First-principles data

[HSE06] Sr2AgNpS5 [Cmc21]: calculated band gap = 0.8 eV
[HISS] PbZn3STe3 [#160]: calculated band gap = 0.8 eV
[r2SCAN+D3(BJ)] Ca2PbCl6 [#162], ε_biax = +0.75% in the (0001) plane: calculated band gap = 4.4 eV
[HSE06+D3] K2CuGa3Se6 [#15]: calculated band gap = 2.5 eV